crystal	symmetry	functional	result
C<sub>22</sub>H<sub>28</sub>MnN<sub>4</sub>O<sub>6</sub>	#2	r2SCAN+rVV10	electron effective mass parallel to the layers 8.6 m0; density of states effective mass for electrons 4.2 m0; CB effective density of states at room temperature 2.1e+20 cm^-3; energy difference from the first conduction band to the next with the same spin 0.36 eV; ΔE from CBM to opposite-spin CBM 0.01 eV; density-of-states mass m<sub>d</sub>* for holes 13 m0
AlHS	#58	r2SCAN+rVV10	electron effective mass parallel to the layers 0.43 m0; density of states effective mass for electrons 0.56 m0; CB effective density of states at room temperature 1.1e+19 cm^-3; energy separation to the next conduction band 0.24 eV; effective mass of holes 1.4 m0; in-plane hole effective mass 1.8 m0
PbMgBr4	P2/m	r2SCAN+rVV10	electron effective mass parallel to the layers 0.51 m0; density of states effective mass for electrons 1.7 m0; CB effective density of states at room temperature 5.8e+19 cm^-3; energy separation to the next conduction band 0.58 eV; effective mass of holes 1.0 m0; in-plane hole effective mass 0.80 m0
ScUCl<sub>6</sub>	#12	r2SCAN+rVV10	electron effective mass parallel to the layers 2.7 m0; density of states effective mass for electrons 3.1 m0; CB effective density of states at room temperature 1.4e+20 cm^-3; energy difference from the first conduction band to the next with the same spin 0.02 eV; effective mass of holes 35 m0; in-plane hole effective mass 24 m0
HTeO<sub>3</sub>	#33	r2SCAN+rVV10	electron effective mass parallel to the layers 4.0 m0; density of states effective mass for electrons 8.6 m0; CB effective density of states at room temperature 6.3e+20 cm^-3; energy separation to the next conduction band 0.00 eV; effective mass of holes 2.3 m0; in-plane hole effective mass 2.0 m0
KAs<sub>2</sub>F<sub>7</sub>	#14	r2SCAN+rVV10	electron effective mass parallel to the layers 2.2 m0; density of states effective mass for electrons 5.7 m0; CB effective density of states at room temperature 3.4e+20 cm^-3; energy separation to the next conduction band 0.00 eV; effective mass of holes 6.2 m0; in-plane hole effective mass 4.3 m0
TlGeF<sub>3</sub>	#11	r2SCAN+rVV10	electron effective mass parallel to the layers 0.86 m0; density of states effective mass for electrons 1.3 m0; CB effective density of states at room temperature 3.8e+19 cm^-3; energy separation to the next conduction band 0.46 eV; effective mass of holes 1.3 m0; in-plane hole effective mass 1.0 m0
MgB<sub>12</sub>H<sub>12</sub> (magnesium dodecahydro-closo-dodecaborate)	#9	r2SCAN+rVV10	electron effective mass parallel to the layers 1.5 m0; density of states effective mass for electrons 3.0 m0; CB effective density of states at room temperature 1.3e+20 cm^-3; energy separation to the next conduction band 0.00 eV; effective mass of holes 2.4 m0; in-plane hole effective mass 2.5 m0